Calculated properties

According to r2SCAN+U, Zn2Al3CrO8 [R-3m] has an energy above the convex hull of 2 meV/atom and a density ρ of 4.82 g cm⁻³. At the DFT-PBEsol level, Zr2MoPt [Fm-3m] shows a density of states within about 0.2 eV of the Fermi energy of 0.435 states/eV per atom, a mean carrier speed at the Fermi energy of 4.398 10⁵ m/s, a polycrystalline shear modulus in the Voigt-Reuss-Hill approximation of 75.98 GPa, an isotropic Young's modulus in the Voigt–Reuss–Hill (VRH) scheme of 200.2 GPa, an elastic modulus C11 of 290.8 GPa and an elastic modulus C12 of 128.3 GPa.